DFT results

When Ga₂PdLu (Cmcm) is calculated with DFT-r2SCAN, the elastic stiffness C44 is 68.9 GPa, the elastic stiffness C55 is 84.7 GPa and the elastic stiffness C66 is 42.4 GPa. We ran DFT-r2SCAN on CoCr₃Hf₂ (C2/m) and found that its elastic stiffness C11 is 220 GPa, its elastic stiffness C12 is 72.0 GPa, its elastic stiffness C13 is 97.2 GPa, its elastic stiffness C22 is 150 GPa, its elastic stiffness C23 is 57.1 GPa and its elastic stiffness C33 is 279 GPa. We ran DFT-r2SCAN on Zr₃As₄O₂₀ (P1̄) and found that its elastic stiffness C24 is -7.1 GPa, its elastic stiffness C25 is -4.5 GPa, its elastic stiffness C26 is 15.9 GPa, its elastic stiffness C34 is -14.8 GPa, its elastic stiffness C35 is -5.8 GPa and its elastic stiffness C36 is 16.3 GPa. We ran DFT-r2SCAN on Hf2Ni2Cu (Immm) and found that its elastic stiffness C11 is 227 GPa, its elastic stiffness C12 is 145 GPa, its elastic stiffness C13 is 137 GPa, its elastic stiffness C22 is 247 GPa, its elastic stiffness C23 is 105 GPa and its elastic stiffness C33 is 250 GPa. We ran r2SCAN+rVV10 on C10H21Br2N3 (P21) and found that its elastic stiffness C46 is -1.2 GPa. When ordered Ba₀.₅Sr₀.₅As (P6̄2m) is calculated with r2SCAN+rVV10, the elastic stiffness C11 is 68.8 GPa, the elastic stiffness C12 is 33.0 GPa, the elastic stiffness C13 is 24.9 GPa, the elastic stiffness C33 is 63.0 GPa and the elastic stiffness C44 is 22.0 GPa. When Ba2Ag2Zn3 (C2/m) is calculated with DFT-r2SCAN, the elastic stiffness C46 is 1.7 GPa. When spinel Al₅CuS₈ is calculated with DFT-r2SCAN, the elastic stiffness C11 is 138 GPa, the elastic stiffness C12 is 78.1 GPa and the elastic stiffness C44 is 72.1 GPa. When Mg₄ScLa₅ (P4/mmm) is calculated with DFT-r2SCAN, the elastic stiffness C11 is 47.0 GPa, the elastic stiffness C12 is 28.2 GPa, the elastic stiffness C13 is 29.4 GPa, the elastic stiffness C33 is 42.0 GPa, the elastic stiffness C44 is 33.9 GPa and the elastic stiffness C66 is 36.6 GPa. When PdCuO₂ (Pmna) is calculated with DFT-r2SCAN, the elastic stiffness C44 is 92.2 GPa, the elastic stiffness C55 is 30.1 GPa and the elastic stiffness C66 is 28.5 GPa. We ran DFT-r2SCAN on Pd₁₄MnSb (P4/mmm) and found that its elastic stiffness C11 is 254 GPa, its elastic stiffness C12 is 107 GPa, its elastic stiffness C13 is 163 GPa, its elastic stiffness C33 is 205 GPa, its elastic stiffness C44 is 75.4 GPa and its elastic stiffness C66 is 22.3 GPa. When C₈H₈BiCl₃N₄ (P1̄) is calculated with r2SCAN+rVV10, the elastic stiffness C24 is -5.4 GPa, the elastic stiffness C25 is -0.7 GPa, the elastic stiffness C26 is 4.2 GPa, the elastic stiffness C34 is 1.7 GPa, the elastic stiffness C35 is -4.5 GPa and the elastic stiffness C36 is 1.2 GPa. We ran r2SCAN+rVV10 on Hg₂PCl₂ (C2/m) and found that its elastic stiffness C46 is -1.7 GPa. We ran DFT-r2SCAN on Ti₂₀Si₁₂C (P2/m) and found that its elastic stiffness C44 is 103 GPa, its elastic stiffness C55 is 110 GPa, its elastic stiffness C66 is 109 GPa, its elastic stiffness C15 is -0.8 GPa, its elastic stiffness C25 is 6.7 GPa and its elastic stiffness C35 is -6.3 GPa. We ran DFT-r2SCAN on Bi₂IrMg₆ (P6̄2m) and found that its elastic stiffness C11 is 64.2 GPa, its elastic stiffness C12 is 33.7 GPa, its elastic stiffness C13 is 49.2 GPa, its elastic stiffness C33 is 55.3 GPa and its elastic stiffness C44 is 13.7 GPa. When AlZn₂Ni (P6₃/mmc) is calculated with DFT-r2SCAN, the elastic stiffness C11 is 229 GPa, the elastic stiffness C12 is 97.3 GPa, the elastic stiffness C13 is 60.1 GPa, the elastic stiffness C33 is 226 GPa and the elastic stiffness C44 is 52.6 GPa. We ran r2SCAN+U and HSE06 on Ti₄Sc₂O₉ (Cc) and found that its elastic stiffness C46 is 4.2 GPa. We ran DFT-r2SCAN on BiPd₆Mg (P4/mmm) and found that its elastic stiffness C11 is 223 GPa, its elastic stiffness C12 is 84.7 GPa, its elastic stiffness C13 is 129 GPa, its elastic stiffness C33 is 176 GPa, its elastic stiffness C44 is 64.3 GPa and its elastic stiffness C66 is 21.9 GPa. When Ca3Rh2Zn9 (Immm) is calculated with DFT-r2SCAN, the elastic stiffness C44 is 18.9 GPa, the elastic stiffness C55 is 41.8 GPa and the elastic stiffness C66 is 46.6 GPa. When MgCa₃Te₄ (Cmmm) is calculated with r2SCAN+rVV10, the elastic stiffness C11 is 80.0 GPa, the elastic stiffness C12 is 18.9 GPa, the elastic stiffness C13 is 33.0 GPa, the elastic stiffness C22 is 92.1 GPa, the elastic stiffness C23 is 20.0 GPa and the elastic stiffness C33 is 78.3 GPa. When AgCuSr₂As₂ (P6̄m2) is calculated with DFT-r2SCAN, the elastic stiffness C11 is 138 GPa, the elastic stiffness C12 is 46.1 GPa, the elastic stiffness C13 is 26.7 GPa, the elastic stiffness C33 is 81.0 GPa and the elastic stiffness C44 is 33.4 GPa. We ran DFT-r2SCAN on Al₄FeLa (Pmma) and found that its elastic stiffness C11 is 148 GPa, its elastic stiffness C12 is 57.4 GPa, its elastic stiffness C13 is 32.9 GPa, its elastic stiffness C22 is 150 GPa, its elastic stiffness C23 is 52.9 GPa and its elastic stiffness C33 is 139 GPa. We ran DFT-r2SCAN on AgFeY₃ (P2₁/m) and found that its elastic stiffness C46 is 0.9 GPa. When K3CrF6 (Fm-3m) is calculated with r2SCAN+U (remark: elastically unstable), the elastic stiffness C11 is 105 GPa, the elastic stiffness C12 is 12.1 GPa and the elastic stiffness C44 is -4.2 GPa.